First-principles data

[PET-OMat-S (machine-learned potential)] BeHg3S2Te2 [Cm]: cell volume V = 450.1 Å³, number of formula units Z = 2
[PBE] TaRu3 [Pm-3m]: cell volume V = 59.12 Å³, number of formula units Z = 1
[r2SCAN+U] sodium nickel gallium fluoride Na2NiGaF7 [Imma]: cell volume V = 538.6 Å³, number of formula units Z = 4
[GFN1-xTB (tight binding)] indium gallium nitride InGaN2 [P3m1]: cell volume V (12 atoms) = 179.5 Å³
[SevenNet-l3i5+D3(BJ) (machine-learned potential)] copper indium aluminum oxide Cu2InAlO4 [P-3m1]: cell volume V (8 atoms) = 94.87 Å³
[LDA] magnesium silver aluminum telluride Mg2AgAlTe4 [I-42m]: cell volume V (16 atoms) = 489.8 Å³
[PBE+U] yttrium silver chromium oxide YAgCr2O6 [Pmn21]: cell volume V (Z = 2) = 223.6 Å³
[PBE] Mg3Zn5O8 [Imm2]: cell volume V = 411.8 Å³, number of atoms in the cell = 32, volume per atom = 12.87 Å³